DFT results

Zr6CI12 in R-3; r2SCAN meta-GGA; volumetric mass density: 5.28 g/cc; energy above the lowest-energy combination of other phases: -1 meV/atom; cohesive energy: 4.10 eV per atom
SrAuGa2Sn in #44; r2SCAN meta-GGA; mean atomic volume: 23.2 Å^3/atom
CaCu3O4 in #223, (111) face, terminated by a half-occupied layer of Ca, with Cu3O4 beneath; r2SCAN meta-GGA; outward displacement of the outermost Ca atoms relative to the slab centre: -0.15 Å
Ti3Ru4Ga in #166; r2SCAN meta-GGA; average net Bader charge per Ti atom: 1.45 e; average net Bader charge per Ru atom: -1.16 e; average net Bader charge per Ga atom: 0.27 e
Ti17Al12 in I-43m; r2SCAN meta-GGA; density of states at the Fermi level: 0.48 per eV per atom
Ag3NiBr2F6 in C2/m; HSE06 hybrid DFT; highest Ni on-site moment magnitude within atom-centered spheres: 0.91 μ_B; highest Ag on-site moment magnitude within atom-centered spheres: 0.42 μ_B; highest Br on-site moment magnitude within atom-centered spheres: 0.23 μ_B
SrY2Ge2 in #127; HSE06 hybrid DFT; calculated band-gap energy: 0.00 eV
Ca2MnPd3Sb4 in #115; r2SCAN meta-GGA; average Bader volume of Ca: 15.2 Å3; average Bader volume of Mn: 15.2 Å3; average Bader volume of Pd: 23.4 Å3; average Bader volume of Sb: 27.9 Å3